First-principles data

Au2 Cu1 Sr2 [C2/m, #12] by r²SCAN -> convex hull distance ΔE<sub>hull</sub> 52 meV atom⁻¹, atomisation energy per atom 3.47 eV per atom, Fermi-level density of states 0.44 per eV per atom, bare electronic specific heat coefficient γ 5.25 mJ/(mol K²), mass density 8.04 g/cm^3, E<sub>form</sub> (SOC) -0.609 eV per atom
Al1 Cu2 La1 Sn1 [P4/nmm, #129] by r²SCAN -> convex hull distance ΔE<sub>hull</sub> 41 meV atom⁻¹, atomisation energy per atom 4.21 eV per atom, Fermi-level density of states 0.40 per eV per atom, bare electronic specific heat coefficient γ 4.65 mJ/(mol K²), mass density 6.84 g/cm^3, E<sub>form</sub> (SOC) -0.496 eV per atom
As4 Ca3 [Fdd2, #43] by r2SCAN+rVV10 -> 50 K vibrational entropy 25.9 J/(mol K), 100 K vibrational entropy 85.4 J/(mol K), 200 K vibrational entropy 182.7 J/(mol K), 298 K vibrational entropy 247.1 J/(mol K), 600 K vibrational entropy 366.1 J/(mol K), 1000 K vibrational entropy 455.0 J/(mol K)
Cr1 Mo5 Si2 [P-4m2, #115] by r²SCAN -> convex hull distance ΔE<sub>hull</sub> 41 meV atom⁻¹, atomisation energy per atom 5.39 eV per atom, Fermi-level density of states 0.48 per eV per atom, bare electronic specific heat coefficient γ 8.96 mJ/(mol K²), mass density 8.62 g/cm^3